r²SCAN run on intermetallic Mo4CoIr3 (space group Pmm2, #25) finished: volume of the conventional unit cell (8 atoms) = 114.8 Å³